- ordered SrPbSi0.25Ge0.75 in Pm: r2SCAN mean nearest-neighbour (NN) distance of silicon for a coordination number of 9 3.241 Å, mean nearest-neighbour (NN) distance of germanium for a coordination number of 9 3.261 Å